Simulation summary

In2Al (space group #140); r2SCAN meta-GGA; imaginary dielectric function ε_2 (interband only) at 3 eV 5.2; imaginary dielectric function ε_2 (interband only) at 5 eV 0.99
ThAg2 (space group P6/mmm); r2SCAN meta-GGA; imaginary dielectric function ε_2 (interband only) at 0.5 eV 59; imaginary dielectric function ε_2 (interband only) at 0.75 eV 51; imaginary dielectric function ε_2 (interband only) at 1 eV 50; imaginary dielectric function ε_2 (interband only) at 1.25 eV 47; imaginary dielectric function ε_2 (interband only) at 1.5 eV 41; imaginary dielectric function ε_2 (interband only) at 2 eV 16
Ba6PtIn2O (space group #225); r2SCAN meta-GGA; imaginary dielectric function ε_2 (interband only) at 0.5 eV 44; imaginary dielectric function ε_2 (interband only) at 0.75 eV 24; imaginary dielectric function ε_2 (interband only) at 1 eV 17; imaginary dielectric function ε_2 (interband only) at 1.25 eV 11; imaginary dielectric function ε_2 (interband only) at 1.5 eV 9.2; imaginary dielectric function ε_2 (interband only) at 2 eV 6.8
Ca2Ni2Zn (space group C2/c); r2SCAN meta-GGA; imaginary dielectric function ε_2 (interband only) at 3 eV 8.5; imaginary dielectric function ε_2 (interband only) at 5 eV 2.9
MgInSn (space group #107); r2SCAN meta-GGA; imaginary dielectric function ε_2 (interband only) at 3 eV 5.8; imaginary dielectric function ε_2 (interband only) at 5 eV 1.4
TiW3 (space group #71); r2SCAN meta-GGA; imaginary dielectric function ε_2 (interband only) at 3 eV 20; imaginary dielectric function ε_2 (interband only) at 5 eV 21
La4SnTe3 (space group #139); r²SCAN+rVV10; imaginary dielectric function ε_2 (interband only) at 0.5 eV 8.9; imaginary dielectric function ε_2 (interband only) at 0.75 eV 4.1; imaginary dielectric function ε_2 (interband only) at 1 eV 3.9; imaginary dielectric function ε_2 (interband only) at 1.25 eV 5.6; imaginary dielectric function ε_2 (interband only) at 1.5 eV 7.7; imaginary dielectric function ε_2 (interband only) at 2 eV 8.3
Cu2Se3 (space group #43); r2SCAN meta-GGA; imaginary dielectric function ε_2 (interband only) at 3 eV 11; imaginary dielectric function ε_2 (interband only) at 5 eV 5.7
CaSc3Pt4 (space group #123); r2SCAN meta-GGA; imaginary dielectric function ε_2 (interband only) at 3 eV 3.9; imaginary dielectric function ε_2 (interband only) at 5 eV 14
CuZn2GaSe4 (space group #160); r2SCAN meta-GGA; imaginary dielectric function ε_2 (interband only) at 3 eV 2.9; imaginary dielectric function ε_2 (interband only) at 5 eV 9.3
CaAgAl2 (space group #166); r2SCAN meta-GGA; imaginary dielectric function ε_2 (interband only) at 0.5 eV 60; imaginary dielectric function ε_2 (interband only) at 0.75 eV 44; imaginary dielectric function ε_2 (interband only) at 1 eV 44; imaginary dielectric function ε_2 (interband only) at 1.25 eV 32; imaginary dielectric function ε_2 (interband only) at 1.5 eV 25; imaginary dielectric function ε_2 (interband only) at 2 eV 18
Zr2AlSi2 (space group #15); r2SCAN meta-GGA; imaginary dielectric function ε_2 (interband only) at 3 eV 19; imaginary dielectric function ε_2 (interband only) at 5 eV 13
BaZn2Ge2 (space group #139); r2SCAN meta-GGA; imaginary dielectric function ε_2 (interband only) at 3 eV 18; imaginary dielectric function ε_2 (interband only) at 5 eV 6.5
Rb3Cu8Se6 (space group #12); r2SCAN meta-GGA; imaginary dielectric function ε_2 (interband only) at 3 eV 3.6; imaginary dielectric function ε_2 (interband only) at 5 eV 5.7
Zr4InGaN2 (space group #187); r2SCAN meta-GGA; imaginary dielectric function ε_2 (interband only) at 3 eV 13; imaginary dielectric function ε_2 (interband only) at 5 eV 7.8
Pb4ZrSb3O13 (space group #160); r2SCAN meta-GGA; imaginary dielectric function ε_2 (interband only) at 0.5 eV 0.16; imaginary dielectric function ε_2 (interband only) at 0.75 eV 0.00; imaginary dielectric function ε_2 (interband only) at 1 eV 0.01; imaginary dielectric function ε_2 (interband only) at 1.25 eV 0.34; imaginary dielectric function ε_2 (interband only) at 1.5 eV 0.64; imaginary dielectric function ε_2 (interband only) at 2 eV 0.57
CaPtGe (space group #44); r2SCAN meta-GGA; imaginary dielectric function ε_2 (interband only) at 0.5 eV 18; imaginary dielectric function ε_2 (interband only) at 0.75 eV 13; imaginary dielectric function ε_2 (interband only) at 1 eV 11; imaginary dielectric function ε_2 (interband only) at 1.25 eV 21; imaginary dielectric function ε_2 (interband only) at 1.5 eV 26; imaginary dielectric function ε_2 (interband only) at 2 eV 17
Ni3Sn (space group P63/mmc); r2SCAN meta-GGA; imaginary dielectric function ε_2 (interband only) at 3 eV 7.0; imaginary dielectric function ε_2 (interband only) at 5 eV 11
Au4GaSn (space group #12); r2SCAN meta-GGA; imaginary dielectric function ε_2 (interband only) at 3 eV 7.6; imaginary dielectric function ε_2 (interband only) at 5 eV 4.8
Ni4GaGe3 (space group #26); r2SCAN meta-GGA; imaginary dielectric function ε_2 (interband only) at 0.5 eV 47; imaginary dielectric function ε_2 (interband only) at 0.75 eV 41; imaginary dielectric function ε_2 (interband only) at 1 eV 38; imaginary dielectric function ε_2 (interband only) at 1.25 eV 27; imaginary dielectric function ε_2 (interband only) at 1.5 eV 21; imaginary dielectric function ε_2 (interband only) at 2 eV 17
FeIrCuGa (space group #216); r2SCAN meta-GGA; imaginary dielectric function ε_2 (interband only) at 0.5 eV 28; imaginary dielectric function ε_2 (interband only) at 0.75 eV 22; imaginary dielectric function ε_2 (interband only) at 1 eV 19; imaginary dielectric function ε_2 (interband only) at 1.25 eV 30; imaginary dielectric function ε_2 (interband only) at 1.5 eV 20; imaginary dielectric function ε_2 (interband only) at 2 eV 17
Sr2NiCu3Si2 (space group P3m1); r2SCAN meta-GGA; imaginary dielectric function ε_2 (interband only) at 0.5 eV 39; imaginary dielectric function ε_2 (interband only) at 0.75 eV 28; imaginary dielectric function ε_2 (interband only) at 1 eV 15; imaginary dielectric function ε_2 (interband only) at 1.25 eV 9.6; imaginary dielectric function ε_2 (interband only) at 1.5 eV 14; imaginary dielectric function ε_2 (interband only) at 2 eV 9.0
MgAu4Al (space group #12); r2SCAN meta-GGA; imaginary dielectric function ε_2 (interband only) at 3 eV 10; imaginary dielectric function ε_2 (interband only) at 5 eV 4.1
Zr3TiCu2 (space group #99); r2SCAN meta-GGA; imaginary dielectric function ε_2 (interband only) at 3 eV 11; imaginary dielectric function ε_2 (interband only) at 5 eV 9.0
YMg4Pd15 (space group #123); r2SCAN meta-GGA; imaginary dielectric function ε_2 (interband only) at 0.5 eV 78; imaginary dielectric function ε_2 (interband only) at 0.75 eV 41; imaginary dielectric function ε_2 (interband only) at 1 eV 24; imaginary dielectric function ε_2 (interband only) at 1.25 eV 18; imaginary dielectric function ε_2 (interband only) at 1.5 eV 16; imaginary dielectric function ε_2 (interband only) at 2 eV 17
YCoAl5 (space group #123); r2SCAN meta-GGA; imaginary dielectric function ε_2 (interband only) at 3 eV 17; imaginary dielectric function ε_2 (interband only) at 5 eV 10
Sr3Ga2Al4 (space group C2/m); r2SCAN meta-GGA; imaginary dielectric function ε_2 (interband only) at 0.5 eV 35; imaginary dielectric function ε_2 (interband only) at 0.75 eV 24; imaginary dielectric function ε_2 (interband only) at 1 eV 18; imaginary dielectric function ε_2 (interband only) at 1.25 eV 21; imaginary dielectric function ε_2 (interband only) at 1.5 eV 24; imaginary dielectric function ε_2 (interband only) at 2 eV 26
Zn6Ga12Al (space group #148); r2SCAN meta-GGA; imaginary dielectric function ε_2 (interband only) at 0.5 eV 242; imaginary dielectric function ε_2 (interband only) at 0.75 eV 141; imaginary dielectric function ε_2 (interband only) at 1 eV 97; imaginary dielectric function ε_2 (interband only) at 1.25 eV 71; imaginary dielectric function ε_2 (interband only) at 1.5 eV 50; imaginary dielectric function ε_2 (interband only) at 2 eV 25
Y2ScZr3N6 (space group #12); r2SCAN meta-GGA; imaginary dielectric function ε_2 (interband only) at 0.5 eV 13; imaginary dielectric function ε_2 (interband only) at 0.75 eV 4.5; imaginary dielectric function ε_2 (interband only) at 1 eV 2.9; imaginary dielectric function ε_2 (interband only) at 1.25 eV 1.8; imaginary dielectric function ε_2 (interband only) at 1.5 eV 1.2; imaginary dielectric function ε_2 (interband only) at 2 eV 0.52
Ag5Au2Te4 (space group #12); r²SCAN+rVV10; imaginary dielectric function ε_2 (interband only) at 3 eV 12; imaginary dielectric function ε_2 (interband only) at 5 eV 8.3
CrNiRuGa (space group #216); r2SCAN meta-GGA; imaginary dielectric function ε_2 (interband only) at 0.5 eV 47; imaginary dielectric function ε_2 (interband only) at 0.75 eV 26; imaginary dielectric function ε_2 (interband only) at 1 eV 34; imaginary dielectric function ε_2 (interband only) at 1.25 eV 37; imaginary dielectric function ε_2 (interband only) at 1.5 eV 31; imaginary dielectric function ε_2 (interband only) at 2 eV 24
Ba5AuZn4 (space group #123); r2SCAN meta-GGA; imaginary dielectric function ε_2 (interband only) at 3 eV 3.2; imaginary dielectric function ε_2 (interband only) at 5 eV 3.2